DFT results

[r²SCAN] Ba2Fe2OSe2F2 in I4/mmm: electrons per atom (filled shells, Se 4p) = 5.1, band centre from the valence band top (filled shells, Se 4p) = -2.87 eV, electrons per atom (filled shells, F 2p) = 5.7, band centre from the valence band top (filled shells, F 2p) = -5.43 eV